{"formula": "ordered CaTe₀.₈Se₀.₂", "sg": "No. 71", "case": "electrons in the conduction band", "xc": "HSE06+SOC", "maximum power factor per unit relaxation time (PF/τ) at 300 K [×10¹⁰ W/(m K² s)]": 9.3, "maximum power factor per unit relaxation time (PF/τ) at 600 K [×10¹⁰ W/(m K² s)]": 26, "maximum power factor per unit relaxation time (PF/τ) at 900 K [×10¹⁰ W/(m K² s)]": 47}
{"formula": "HfRh3B", "sg": "Pm-3m", "case": "holes", "xc": "r2SCAN+SOC", "remark": "The undoped crystal's own electrons and holes change the coefficient by 10 μV/K or more up to 10²⁰ per cm³ at 300 K, up to 10²¹ at 600 K and up to 10²¹ at 900 K, and the second set's often at heavier doping and lower temperature too. Those values, of which some even have their sign reversed, hang on the gap, and on giving electrons and holes the same relaxation time. r2SCAN usually makes a gap too narrow. HSE06 gives these bands a gap of 0.11 eV", "maximum power factor per unit relaxation time (PF/τ) at 300 K [×10¹⁰ W/(m K² s)]": 39, "maximum power factor per unit relaxation time (PF/τ) at 600 K [×10¹⁰ W/(m K² s)]": 84, "maximum power factor per unit relaxation time (PF/τ) at 900 K [×10¹⁰ W/(m K² s)]": 95}
{"formula": "Mg2Nb2O7", "sg": "P-1", "case": "electrons", "xc": "r2SCAN+SOC", "remark": "The electrons are so heavy that they may hop rather than move in bands, which the calculation assumes", "maximum power factor per unit relaxation time (PF/τ) at 300 K [×10¹⁰ W/(m K² s)]": 6.6, "maximum power factor per unit relaxation time (PF/τ) at 600 K [×10¹⁰ W/(m K² s)]": 7.4, "maximum power factor per unit relaxation time (PF/τ) at 900 K [×10¹⁰ W/(m K² s)]": 7.2}
{"formula": "pyrite-type ruthenium disulfide", "case": "electrons in the conduction band", "xc": "HSE06+SOC", "maximum power factor per unit relaxation time (PF/τ) at 300 K [×10¹⁰ W/(m K² s)]": 2.5, "maximum power factor per unit relaxation time (PF/τ) at 600 K [×10¹⁰ W/(m K² s)]": 6.9, "maximum power factor per unit relaxation time (PF/τ) at 900 K [×10¹⁰ W/(m K² s)]": 12}
{"formula": "RuSi₄P₄", "sg": "No. 1", "case": "p-type transport", "xc": "HSE06+SOC", "maximum power factor per unit relaxation time (PF/τ) at 300 K [×10¹⁰ W/(m K² s)]": 20, "maximum power factor per unit relaxation time (PF/τ) at 600 K [×10¹⁰ W/(m K² s)]": 41, "maximum power factor per unit relaxation time (PF/τ) at 900 K [×10¹⁰ W/(m K² s)]": 58}
{"formula": "lithium tantalate", "sg": "No. 62", "case": "electrons in the conduction band", "xc": "HSE06+SOC", "maximum power factor per unit relaxation time (PF/τ) at 300 K [×10¹⁰ W/(m K² s)]": 4.3, "maximum power factor per unit relaxation time (PF/τ) at 600 K [×10¹⁰ W/(m K² s)]": 12, "maximum power factor per unit relaxation time (PF/τ) at 900 K [×10¹⁰ W/(m K² s)]": 20}
{"formula": "copper cadmium germanium selenide", "sg": "No. 7", "case": "electrons in the conduction band", "xc": "r2SCAN+SOC", "remark": "The undoped crystal's own electrons and holes change the coefficient by 10 μV/K or more up to 10¹⁸ per cm³ at 600 K and up to 10¹⁹ at 900 K, and the second set's often at heavier doping and lower temperature too. Those values hang on the gap, and on giving electrons and holes the same relaxation time. r2SCAN usually makes a gap too narrow. HSE06 gives these bands a gap of 0.85 eV", "maximum PF/τ at 300 K with a Seebeck coefficient of at least 100 μV/K in magnitude [×10¹⁰ W/(m K² s)]": 0.76, "maximum PF/τ at 600 K with a Seebeck coefficient of at least 100 μV/K in magnitude [×10¹⁰ W/(m K² s)]": 2.4}
{"formula": "zinc selenide", "sg": "No. 160", "case": "p-type transport", "xc": "HSE06+SOC", "maximum power factor per unit relaxation time (PF/τ) at 300 K [×10¹⁰ W/(m K² s)]": 5.5, "maximum power factor per unit relaxation time (PF/τ) at 600 K [×10¹⁰ W/(m K² s)]": 14}
{"formula": "CaInNbO₅", "sg": "No. 15", "case": "p-type transport", "xc": "r2SCAN+SOC", "maximum power factor per unit relaxation time (PF/τ) at 300 K [×10¹⁰ W/(m K² s)]": 13, "maximum power factor per unit relaxation time (PF/τ) at 600 K [×10¹⁰ W/(m K² s)]": 19, "maximum power factor per unit relaxation time (PF/τ) at 900 K [×10¹⁰ W/(m K² s)]": 21}
{"formula": "Nb₂NiRuSn₂", "sg": "No. 122", "case": "p-type transport", "xc": "HSE06+SOC", "maximum PF/τ at 300 K with a Seebeck coefficient of at least 100 μV/K in magnitude [×10¹⁰ W/(m K² s)]": 18}
{"formula": "Ba₂CdAs₂", "sg": "No. 36", "case": "p-type transport", "xc": "r2SCAN+SOC", "remark": "The undoped crystal's own electrons and holes change the coefficient by 10 μV/K or more up to 10¹⁸ per cm³ at 900 K, and the second set's often at heavier doping and lower temperature too. Those values hang on the gap, and on giving electrons and holes the same relaxation time. r2SCAN usually makes a gap too narrow. HSE06 gives these bands a gap of 1.03 eV", "maximum PF/τ at 300 K with a Seebeck coefficient of at least 100 μV/K in magnitude [×10¹⁰ W/(m K² s)]": 3.5}
{"formula": "copper cadmium germanium sulfide", "sg": "No. 121", "case": "electrons in the conduction band", "xc": "HSE06+SOC", "maximum PF/τ at 600 K with a Seebeck coefficient of at least 100 μV/K in magnitude [×10¹⁰ W/(m K² s)]": 4.6, "maximum PF/τ at 900 K with a Seebeck coefficient of at least 100 μV/K in magnitude [×10¹⁰ W/(m K² s)]": 9.7}
{"formula": "SrZn₂P₂", "sg": "No. 164", "case": "electrons in the conduction band", "xc": "r2SCAN+SOC", "remark": "The undoped crystal's own electrons and holes change the coefficient by 10 μV/K or more up to 10¹⁸ per cm³ at 900 K, and the second set's often at heavier doping and lower temperature too. Those values hang on the gap, and on giving electrons and holes the same relaxation time. r2SCAN usually makes a gap too narrow. HSE06 gives these bands a gap of 1.45 eV", "maximum power factor per unit relaxation time (PF/τ) at 300 K [×10¹⁰ W/(m K² s)]": 20, "maximum power factor per unit relaxation time (PF/τ) at 600 K [×10¹⁰ W/(m K² s)]": 60, "maximum power factor per unit relaxation time (PF/τ) at 900 K [×10¹⁰ W/(m K² s)]": 100}
{"formula": "Sr6Si2NF", "sg": "Fm-3m", "case": "holes", "xc": "r2SCAN+SOC", "remark": "The undoped crystal's own electrons and holes change the coefficient by 10 μV/K or more up to 10¹⁹ per cm³ at 600 K and up to 10¹⁹ at 900 K, and the second set's often at heavier doping and lower temperature too. Those values hang on the gap, and on giving electrons and holes the same relaxation time. r2SCAN usually makes a gap too narrow. HSE06 gives these bands a gap of 0.38 eV", "maximum power factor per unit relaxation time (PF/τ) at 300 K [×10¹⁰ W/(m K² s)]": 7.5, "maximum power factor per unit relaxation time (PF/τ) at 600 K [×10¹⁰ W/(m K² s)]": 20, "maximum power factor per unit relaxation time (PF/τ) at 900 K [×10¹⁰ W/(m K² s)]": 33}
{"formula": "bismuth titanate", "sg": "No. 41", "case": "electrons in the conduction band", "xc": "r2SCAN+SOC", "maximum power factor per unit relaxation time (PF/τ) at 300 K [×10¹⁰ W/(m K² s)]": 3.4, "maximum power factor per unit relaxation time (PF/τ) at 600 K [×10¹⁰ W/(m K² s)]": 10, "maximum power factor per unit relaxation time (PF/τ) at 900 K [×10¹⁰ W/(m K² s)]": 16}
{"formula": "MgAlO(PO₄)", "sg": "No. 14", "case": "electrons in the conduction band", "xc": "HSE06+SOC", "maximum power factor per unit relaxation time (PF/τ) at 300 K [×10¹⁰ W/(m K² s)]": 2.9, "maximum power factor per unit relaxation time (PF/τ) at 600 K [×10¹⁰ W/(m K² s)]": 8.1, "maximum power factor per unit relaxation time (PF/τ) at 900 K [×10¹⁰ W/(m K² s)]": 15}
{"formula": "Zn₆VO₄(PO₄)₃", "sg": "No. 1", "case": "p-type transport", "xc": "HSE06+SOC", "remark": "The holes are so heavy that they may hop rather than move in bands, which the calculation assumes", "maximum power factor per unit relaxation time (PF/τ) at 300 K [×10¹⁰ W/(m K² s)]": 6.9, "maximum power factor per unit relaxation time (PF/τ) at 600 K [×10¹⁰ W/(m K² s)]": 8.7, "maximum power factor per unit relaxation time (PF/τ) at 900 K [×10¹⁰ W/(m K² s)]": 8.6}
{"formula": "strontium metaniobate", "sg": "No. 55", "case": "electrons in the conduction band", "xc": "r2SCAN+SOC", "maximum power factor per unit relaxation time (PF/τ) at 300 K [×10¹⁰ W/(m K² s)]": 5.9, "maximum power factor per unit relaxation time (PF/τ) at 600 K [×10¹⁰ W/(m K² s)]": 16, "maximum power factor per unit relaxation time (PF/τ) at 900 K [×10¹⁰ W/(m K² s)]": 24}
{"formula": "cubic barium zirconate", "sg": "No. 221", "case": "electrons in the conduction band", "xc": "HSE06+SOC", "maximum power factor per unit relaxation time (PF/τ) at 300 K [×10¹⁰ W/(m K² s)]": 12, "maximum power factor per unit relaxation time (PF/τ) at 600 K [×10¹⁰ W/(m K² s)]": 39, "maximum power factor per unit relaxation time (PF/τ) at 900 K [×10¹⁰ W/(m K² s)]": 74}
{"formula": "BaCdPF", "sg": "No. 129", "case": "electrons in the conduction band", "xc": "HSE06+SOC", "maximum PF/τ at 600 K with a Seebeck coefficient of at least 100 μV/K in magnitude [×10¹⁰ W/(m K² s)]": 9.0, "maximum PF/τ at 900 K with a Seebeck coefficient of at least 100 μV/K in magnitude [×10¹⁰ W/(m K² s)]": 16}
{"formula": "Au₂SnF₈", "sg": "No. 2", "case": "p-type transport", "xc": "r2SCAN+SOC", "remark": "The undoped crystal's own electrons and holes change the coefficient by 10 μV/K or more up to 10¹⁸ per cm³ at 900 K, and the second set's often at heavier doping and lower temperature too. Those values hang on the gap, and on giving electrons and holes the same relaxation time. r2SCAN usually makes a gap too narrow. HSE06 gives these bands a gap of 3.03 eV; The holes are so heavy that they may hop rather than move in bands, which the calculation assumes", "maximum power factor per unit relaxation time (PF/τ) at 300 K [×10¹⁰ W/(m K² s)]": 4.0, "maximum power factor per unit relaxation time (PF/τ) at 600 K [×10¹⁰ W/(m K² s)]": 4.3, "maximum power factor per unit relaxation time (PF/τ) at 900 K [×10¹⁰ W/(m K² s)]": 4.1}
{"formula": "ZnC₄O₄·2H₂O", "sg": "No. 15", "case": "electrons in the conduction band", "xc": "r2SCAN+SOC", "remark": "The electrons are so heavy that they may hop rather than move in bands, which the calculation assumes", "maximum power factor per unit relaxation time (PF/τ) at 300 K [×10¹⁰ W/(m K² s)]": 9.7, "maximum power factor per unit relaxation time (PF/τ) at 600 K [×10¹⁰ W/(m K² s)]": 11, "maximum power factor per unit relaxation time (PF/τ) at 900 K [×10¹⁰ W/(m K² s)]": 10}
{"formula": "HfZrTiNi₃PdAs₄", "sg": "No. 6", "case": "electrons in the conduction band", "xc": "r2SCAN+SOC", "remark": "The undoped crystal's own electrons and holes change the coefficient by 10 μV/K or more up to 10²¹ per cm³ at 300 K, up to 10²¹ at 600 K and up to 10²¹ at 900 K, and the second set's often at heavier doping and lower temperature too. Those values hang on the overlap, and on giving electrons and holes the same relaxation time. r2SCAN can close a real gap. HSE06 gives these bands no gap", "maximum power factor per unit relaxation time (PF/τ) at 300 K [×10¹⁰ W/(m K² s)]": 11, "maximum power factor per unit relaxation time (PF/τ) at 600 K [×10¹⁰ W/(m K² s)]": 12, "maximum power factor per unit relaxation time (PF/τ) at 900 K [×10¹⁰ W/(m K² s)]": 7.4}
{"formula": "NiPdSi", "sg": "No. 189", "case": "p-type transport", "xc": "r2SCAN+SOC", "remark": "The undoped crystal's own electrons and holes change the coefficient by 10 μV/K or more up to 10²¹ per cm³ at 300 K, up to 10²¹ at 600 K and up to 10²¹ at 900 K, and the second set's often at heavier doping and lower temperature too. Those values hang on the overlap, and on giving electrons and holes the same relaxation time", "maximum power factor per unit relaxation time (PF/τ) at 300 K [×10¹⁰ W/(m K² s)]": 2.7, "maximum power factor per unit relaxation time (PF/τ) at 600 K [×10¹⁰ W/(m K² s)]": 9.3, "maximum power factor per unit relaxation time (PF/τ) at 900 K [×10¹⁰ W/(m K² s)]": 15}